Calculated properties

With r2SCAN+rVV10, we obtain for a MoTeSe/MoSe₂ van der Waals heterostructure an areal binding energy of 17.4 meV Å⁻², an interlayer distance of 3.52 Å and a dipole-induced potential step at the interface of 0.0338 eV.

With r2SCAN+rVV10, we obtain for Mo0.5W0.5S2 on ZrS2 an areal binding energy of 15.82 meV Å⁻², an interlayer distance of 3.312 Å and a dipole-induced potential step at the interface of -0.069 eV.

With r2SCAN+rVV10, we obtain for a Sb₂Te₃/In2Se3-tet van der Waals heterostructure an areal binding energy of 13.8 meV Å⁻², an interlayer distance of 3.52 Å and a dipole-induced potential step at the interface of -0.128 eV.

Calculations on a Mo₀.₇₅W₀.₂₅Se₂/MoTeSe van der Waals heterostructure with r2SCAN+rVV10 yield an areal binding energy of 17.37 meV Å⁻², an interlayer distance of 3.525 Å and a dipole-induced potential step at the interface of -0.028 eV.